SevenNet-l3i5 (machine-learned potential) gives tetragonal Rb₂MnCl₅Br in I4mm, #107 an incompressibility of 11 GPa.

r2SCAN predicts that MnPtZnGa in I-4m2 has a shear modulus μ of 53.8 GPa, a Young's modulus (Y) of 144 GPa, a negative ratio of transverse to axial strain of 0.33, a volumetric mass density of 11.1 g/cm^3, a bulk modulus B of 143 GPa and a universal anisotropy of 1.6.